Computed values

tetragonal Al2SbBi [No. 115]; MACE-MPA-0 (machine-learned potential); volume of the unit cell: 125.8 Å³; number of atoms in the cell: 4
cubic Se [No. 221]; PBE; volume of the conventional unit cell: 22.68 Å³; number of atoms in the cell: 1
monoclinic BaVAs2O8 [No. 12]; r2SCAN; cell volume (Z = 2): 346.2 Å³
cubic V6GaAl [No. 200]; r2SCAN; unit cell volume (8 atoms): 112.5 Å³; volume per atom: 14.06 Å³
trigonal RuCoNiSi6 [No. 156]; PBE; unit cell volume: 124.0 Å³; number of atoms in the cell: 9; volume per atom: 13.77 Å³
orthorhombic BeZn2S3 [No. 44]; r2SCAN; volume of the unit cell: 212.6 Å³; number of formula units Z: 2
orthorhombic CaPbPI [No. 25]; PBE; volume of the unit cell: 168.4 Å³; number of atoms in the cell: 4
monoclinic Sr2Ga3Si4 [No. 11]; r2SCAN; conventional cell volume (36 atoms): 819.0 Å³
cubic MoMnAs [No. 215]; r2SCAN; volume of the conventional unit cell (Z = 4): 184.0 Å³
cubic Cu3SbS4 [No. 215]; SevenNet-l3i5 (machine-learned potential); unit-cell volume: 170.7 Å³; number of formula units Z: 1; volume per atom: 21.34 Å³
Ti4IrCu3 [P4mm]; LDA; cell volume V (Z = 1): 109.6 Å³
Ge2NbO6 [P21/c]; r2SCAN; volume of the unit cell: 360.0 Å³; number of formula units Z: 4; volume per atom: 10.00 Å³
CoSnPb [Ima2]; HISS; volume of the conventional unit cell: 223.3 Å³; number of atoms in the cell: 12; volume per atom: 18.61 Å³
IrSi [Pm-3m]; LDA; cell volume: 26.02 Å³; number of atoms in the cell: 2; volume per atom: 13.01 Å³
ScTe7S16 [R-3m]; HSE06+D3; volume of the conventional unit cell (hexagonal axes, 72 atoms): 1646 Å³
hexagonal ScNi3Ga2 [No. 194]; r2SCAN; unit cell volume: 160.8 Å³; number of atoms in the cell: 12